First-principles data

At the SevenNet-0 (machine-learned potential) level, BaMgAu2Sn (I-4m2) shows a lowest optical phonon at the zone centre (negative if imaginary) of 41.77 cm⁻¹.

At the DFT (PBEsol) level, TiIrAl5 (P4/mmm) shows a lowest optical phonon at the zone centre (negative if imaginary) of 142.4 cm⁻¹, a resistivity from phonons at 300 K (in the basal plane) of 19.37 μΩ cm, a resistivity from phonons at 300 K (along c) of 24.71 μΩ cm, an electron-phonon coupling constant λ of 0.466 and an electrons' mean free path at 300 K of 7.170 nm.